Simulation summary

a hafnium oxide (010) [Pbca]/cubic hafnium nitride (100) stack was studied in r2SCAN+rVV10 (remark: an idealized interface; this method failed its lab check), where its clamped-ion inverse interface capacitance equals 0.9 m²/F and its frozen-ion interfacial contribution to the equivalent oxide thickness equals 0.3 Å.
Within r2SCAN+rVV10, a tetragonal lanthanum oxyfluoride (100)/tungsten diselenide monolayer stack (remark: an idealized interface; this method failed its lab check) is found to have a clamped-ion inverse interface capacitance of 7.7 m²/F and a frozen-ion interfacial contribution to the equivalent oxide thickness of 2.6 Å.
Within r2SCAN+rVV10, a monoclinic alumina (100)/hexagonal ruthenium (10-10) stack (remark: an idealized interface; this method failed its lab check) is found to have a clamped-ion inverse interface capacitance of -0.1 m²/F and a frozen-ion interfacial contribution to the equivalent oxide thickness of -0.1 Å.
Fm-3m BaF2(111) on Fm-3m TaN(100) was studied in r2SCAN+rVV10 (remark: an idealized interface; this method failed its lab check), where its clamped-ion inverse interface capacitance equals -4.4 m²/F and its frozen-ion interfacial contribution to the equivalent oxide thickness equals -1.5 Å.